DFT results

According to r2SCAN+rVV10, cubic La$_3$BiO (Pm$\bar{3}$m, No. 221) has a volume of the unit cell (5 atoms) of 128.5 Å³.
According to PBEsol+SOC, hexagonal CaCd$_5$ (P6/mmm, No. 191) has a volume of the unit cell of 139.5 Å³ and a number of atoms in the cell of 6.
At the RPBE level, tetragonal MoNbN$_2$ (P4/mmm, No. 123) shows a volume of the unit cell (Z = 1) of 42.77 Å³.
According to DFT (r2SCAN), cubic NbRhCu$_4$ (F$\bar{4}$3m, No. 216) has a volume of the unit cell of 303.8 Å³ and a number of atoms in the cell of 24.
At the rev-vdW-DF2 level, MoSSe (P-3m1) shows a volume of the unit cell of 117.4 Å³, a number of formula units Z of 2 and a volume per atom of 19.57 Å³.
According to DFT (r2SCAN), monoclinic phosphorus oxynitride (PON) (Cc, No. 9) has a volume of the unit cell of 415.8 Å³ and a number of atoms in the cell of 36.
At the DFT (PBE) level, tetragonal Ba$_4$HF$_3$Cl$_4$ (I$\bar{4}$2m, No. 121) shows a volume of the unit cell of 577.9 Å³, a number of atoms in the cell of 24 and a volume per atom of 24.08 Å³.
According to DFT (r2SCAN), triclinic SrBi$_2$HfS$_4$O$_2$ (P1, No. 1) has a volume of the unit cell of 239.3 Å³ and a number of atoms in the cell of 10.
At the DFT (r2SCAN) level, NaBa2CuO4 (P4/mmm) shows a volume of the unit cell (8 atoms) of 127.4 Å³.
According to DFT (r2SCAN), orthorhombic LaCo$_2$GeN (Cmcm, No. 63) has a volume of the unit cell of 291.7 Å³ and a number of atoms in the cell of 20.
At the DFT (r2SCAN) level, orthorhombic HfW$_2$Si$_6$ (C222, No. 21) shows a volume of the unit cell of 254.7 Å³ and a number of formula units Z of 2.
At the DFT (PBEsol) level, Mo3W5Cr (Imm2) shows a volume of the unit cell of 271.9 Å³ and a number of formula units Z of 2.
According to DFT (PBEsol), rhombohedral In$_4$AlP$_2$As$_3$ (R3m, No. 160) has a volume of the unit cell (hexagonal axes, 30 atoms) of 778.0 Å³.
According to MS0, monoclinic LuAlNb$_2$O$_8$ (Cm, No. 8) has a volume of the unit cell of 320.2 Å³ and a number of atoms in the cell of 24.
According to hybrid DFT (HSE06), tetragonal ZnGa$_2$GeN$_4$ (I$\bar{4}$2m, No. 121) has a volume of the unit cell of 181.7 Å³ and a number of atoms in the cell of 16.
At the DFT (r2SCAN) level, cubic HfIr$_3$ (Pm$\bar{3}$m, No. 221) shows a volume of the unit cell of 61.26 Å³ and a number of atoms in the cell of 4.